MACE-MPA-0 (machine-learned potential) run on MgCd2Zn4Te7 (R3m) finished: volume of the unit cell (hexagonal axes) = 1363 Å³, number of formula units Z = 3, volume per atom = 32.45 Å³
optB88-vdW run on trigonal ordered InSe0.75S0.25 (P3m1) finished: volume of the unit cell = 241.3 Å³, number of atoms in the cell = 8, volume per atom = 30.16 Å³
PBEsol+D3(BJ)-ATM run on U2SbN2 (I4/mmm) finished: volume of the unit cell = 171.0 Å³, number of atoms in the cell = 10
LAK run on tetragonal ordered Hf0.5Ti0.5N (P4/mmm) finished: volume of the unit cell = 43.55 Å³, number of atoms in the cell = 4
hybrid DFT (HSE06) run on monoclinic Cd4Sn2SeS7 (Pm) finished: volume of the unit cell = 386.0 Å³, number of formula units Z = 1, volume per atom = 27.57 Å³
DFT (LDA) run on orthorhombic CdPbSSe (Pmm2) finished: volume of the unit cell (4 atoms) = 121.0 Å³, volume per atom = 30.25 Å³
DFT (r2SCAN) run on MnGa2Si3 (Cm) finished: volume of the unit cell (Z = 16) = 1479 Å³, volume per atom = 15.41 Å³
DFT (r2SCAN) run on tetragonal UNiSb2 (P4/nmm) finished: volume of the unit cell = 178.8 Å³, number of atoms in the cell = 8, volume per atom = 22.35 Å³
r2SCAN+rVV10 run on triclinic RhIr2S5 (P-1) finished: volume of the unit cell = 251.2 Å³, number of formula units Z = 2
DFT-PBEsol run on tetragonal V8Sn (I4/mmm) finished: volume of the unit cell (18 atoms) = 250.0 Å³
r2SCAN+U run on monoclinic Sm3Ti3O8Se2 (P21/m) finished: volume of the unit cell = 478.1 Å³, number of formula units Z = 2
HISS run on In4PBi3 (P-43m) finished: volume of the unit cell = 272.2 Å³, number of atoms in the cell = 8
AM05 run on orthorhombic Sn4S3Te (Amm2) finished: volume of the unit cell = 419.5 Å³, number of formula units Z = 2
SCAN run on beta-beryllia finished: volume of the unit cell (Z = 4) = 56.61 Å³, volume per atom = 7.076 Å³
DFT-PBEsol run on tetragonal Pd2AuZn3 (P4/mmm) finished: volume of the unit cell = 85.60 Å³, number of formula units Z = 1
SevenNet-0 (machine-learned potential) run on cubic Ni2CoPb (F-43m) finished: volume of the unit cell (Z = 4) = 218.6 Å³, volume per atom = 13.66 Å³
PET-OMat-S (machine-learned potential) run on cubic Mn3Ga (Fm-3m) (remark: not the ground state) finished: volume of the unit cell = 192.9 Å³, number of formula units Z = 4
DFT-PBEsol run on FeSi-type ruthenium monosilicide (P213) finished: volume of the unit cell = 103.2 Å³, number of atoms in the cell = 8
DFT (r2SCAN) run on MgHfAgTl (F-43m) finished: volume of the unit cell = 326.9 Å³, number of formula units Z = 4, volume per atom = 20.43 Å³
PET-OMat-S (machine-learned potential) run on cubic V6CoRh (Pm-3) finished: volume of the unit cell (Z = 1) = 104.9 Å³
DFT (r2SCAN) run on cubic Cu2NiSn (F-43m) finished: volume of the unit cell = 215.7 Å³, number of atoms in the cell = 16
hybrid DFT (HSE06) run on trigonal Ni8AuAgSn2 (P3m1) finished: volume of the unit cell = 157.5 Å³, number of formula units Z = 1, volume per atom = 13.12 Å³
DFT-PBEsol run on PbFe2SnO6 (R3) finished: volume of the unit cell (hexagonal axes, 30 atoms) = 354.2 Å³, volume per atom = 11.81 Å³
DFT-PBEsol run on tetragonal tin monocarbide (P42/mnm) finished: volume of the unit cell (Z = 4) = 134.5 Å³, volume per atom = 16.81 Å³
GFN1-xTB (tight binding) run on monoclinic MoW6 (C2/m) finished: volume of the unit cell (14 atoms) = 241.5 Å³
Stillinger-Weber (force field) run on Zn4S2SeTe (Pm) finished: volume of the unit cell = 183.1 Å³, number of atoms in the cell = 8, volume per atom = 22.88 Å³
rMS-RPBEl run on rhombohedral Pd3Tl2SeS (R3m) finished: volume of the unit cell (hexagonal axes, Z = 3) = 437.4 Å³
LAK run on tetragonal CaPtCuGe2 (I-4m2) finished: volume of the unit cell = 187.5 Å³, number of formula units Z = 2, volume per atom = 18.75 Å³
DFT (r2SCAN) run on tetragonal ordered Hf11In6.5Ga3.5 (I4mm) finished: volume of the unit cell (84 atoms) = 1737 Å³, volume per atom = 20.68 Å³
hybrid DFT (HSE06) run on DyCuO2 (R-3m) finished: volume of the unit cell (hexagonal axes, Z = 3) = 184.4 Å³
DFT (r2SCAN) run on monoclinic NaGaBi (C2/m) finished: volume of the unit cell (12 atoms) = 347.8 Å³, volume per atom = 28.99 Å³
DFT (r2SCAN) run on Co3Ni7 (Amm2) finished: volume of the unit cell (20 atoms) = 212.0 Å³